formula; space group; system; method; average lattice thermal conductivity at 300 K from the Boltzmann transport equation (HSE06, mass of one element changed) [W/m-K]; largest principal value of the HSE06 BTE lattice thermal conductivity tensor at 300 K after mass substitution on one element [W/m-K]; smallest eigenvalue of κ_lat (HSE06, phonon BTE, T = 300 K, one element's mass altered) [W/m-K]; κph along the most conductive direction divided by κph along the least conductive at 300 K (Peierls–Boltzmann equation, HSE06, one element's mass artificially changed); average isotopically pure lattice thermal conductivity at 300 K (BTE, HSE06, atomic mass of one element changed) [W/m-K]; average fractional linewidth Γ/ω at T = 300 K from the HSE06 phonon BTE with a fictitious mass for one atomic species [%]
BeCdGe2P4; I-4; temperature: 300, mass of: Cd, mass: 9.0; Boltzmann equation in the hybrid HSE06, with Cd's mass set to 9; 40.03; 40.51; 39.79; 1.02; 45.00; 0.40